DFT results

B7 Be1 Gd2 (space group Pmc2₁) was studied in PBE, where its largest atomic moment equals 6.92 μB, its magnetisation equals 0.00 T, its size of the spin polarisation at Fermi level equals 0.0 % and its lead of parallel spins over the best other order equals -16 meV per magnetic atom.
Within r2SCAN, Gd1 Ni4 Y1 (space group F-43m) is found to have a largest atomic moment of 7.10 μB, a magnetisation of 0.90 T, a size of the spin polarisation at Fermi level of 19 % and a lead of parallel spins over the best other order of 1 meV per magnetic atom.
Within r2SCAN, Fe2 S3 Sr1 (space group Pm) is found to have a largest atomic moment of 3.10 μB, a magnetisation of 0.00 T and a lead of parallel spins over the best other order of -191 meV per magnetic atom.
SrMnO3 (space group Pm-3m) was studied in r2SCAN+U, where its largest atomic moment equals 2.51 μB, its magnetisation equals 0.00 T and its lead of parallel spins over the best other order equals -75 meV per magnetic atom. Experiment gives it an ordered moment of 2.6 μB (cubic, for Mn, 77 K).
Within r2SCAN, Co2 Pd1 Pt1 (space group I-4) is found to have a largest atomic moment of 2.15 μB, a magnetisation of 1.01 T, a size of the spin polarisation at Fermi level of 66 % and a lead of parallel spins over the best other order of 78 meV per magnetic atom.
Fe1 O6 Pt3 (space group Cmmm) was studied in r2SCAN+U, where its largest atomic moment equals 3.54 μB, its magnetisation equals 0.00 T and its lead of parallel spins over the best other order equals -4 meV per magnetic atom.
Br6 Cl1 Cr3 Te1 (space group P3m1) was studied in r2SCAN+rVV10 (remark: the magnetic order is undecided), where its largest atomic moment equals 2.96 μB, its magnetisation equals 0.37 T and its lead of parallel spins over the best other order equals 0.1 meV per magnetic atom.
La5Sb3As (space group P63/mcm) was studied in r2SCAN, where its largest atomic moment equals 0.39 μB, its magnetisation equals 0.10 T, its size of the spin polarisation at Fermi level equals 8 % and its lead of parallel spins over the best other order equals 15 meV per magnetic atom.
Within r2SCAN+U, Ni1 O4 P1 Rb1 (space group Pna2₁) is found to have a largest atomic moment of 1.66 μB, a magnetisation of 0.00 T and a lead of parallel spins over the best other order of -1 meV per magnetic atom.
Within r2SCAN+U, Fe3 O12 Re1 Sr4 (space group Im-3m) is found to have a largest atomic moment of 3.90 μB, a magnetisation of 0.00 T and a lead of parallel spins over the best other order of -171 meV per magnetic atom.
Within r2SCAN+U, Br3 V1 (space group C2/m) (remark: the magnetic order is undecided) is found to have a largest atomic moment of 1.86 μB, a magnetisation of 0.20 T and a lead of parallel spins over the best other order of 0.0 meV per magnetic atom.
Within r2SCAN, Ba2Mn2CuP3 (space group P63/mmc) is found to have a largest atomic moment of 3.90 μB, a magnetisation of 0.00 T, a size of the spin polarisation at Fermi level of 0.0 % and a lead of parallel spins over the best other order of -324 meV per magnetic atom.
Within r2SCAN+U, F4 K1 Ti1 (space group P4/mmm) is found to have a largest atomic moment of 0.70 μB, a magnetisation of 0.00 T and a lead of parallel spins over the best other order of -26.1 meV per magnetic atom.
Within r2SCAN, Bi2 Eu1 Mg5 Sb2 (space group P-3m1) is found to have a largest atomic moment of 6.92 μB, a magnetisation of 0.28 T, a size of the spin polarisation at Fermi level of 94 % and a lead of parallel spins over the best other order of 0.0 meV per magnetic atom.
Within r2SCAN+U, Cr1 Fe1 O4 (space group P2/c) is found to have a largest atomic moment of 3.85 μB, a magnetisation of 0.00 T and a lead of parallel spins over the best other order of -4 meV per magnetic atom.
Li3CoO2(O2)2 (space group R-3m) was studied in r2SCAN+U (remark: the magnetic order is undecided), where its largest atomic moment equals 0.33 μB, its magnetisation equals 0.00 T, its size of the spin polarisation at Fermi level equals 0.0 % and its lead of parallel spins over the best other order equals -2 meV per magnetic atom.